According to DFT-r2SCAN, HfNi4B4 in P42/nmc, No. 137 has a plasma frequency of 4.05 eV, a rms Fermi velocity of 3.62 ×10⁵ m/s, a resistivity times mean free path of 11.8 ×10⁻¹⁶ Ω m², a lowest plasma frequency of 3.63 eV, a highest plasma frequency of 4.24 eV and a resistivity times mean free path along best axis of 11.1 ×10⁻¹⁶ Ω m².
According to DFT-r2SCAN, Ni4Zn3Ga2 in C2/m, No. 12 (remark: metallic, and in good metals electrons carry most of the heat) has a bulk over shear modulus of 2.80, a longitudinal sound speed of 5.19 km/s, a transverse sound speed of 2.55 km/s, a mean sound speed of 2.87 km/s, a Debye temperature of 373 K and a minimum lattice thermal conductivity of 1.1 W/(m K).
According to DFT-r2SCAN, Y3SnS2 in Immm has a band centre from the Fermi level (filled shells, S 3p) of -5.08 eV.
At the r2SCAN+rVV10 with HSE06 band edges level, Cu(111) on a BaAl2Te4(100) substrate (remark: this method failed a lab check: a barrier's change between two metals on one substrate) shows an electron barrier of 0.412 eV and a hole barrier of 1.60 eV.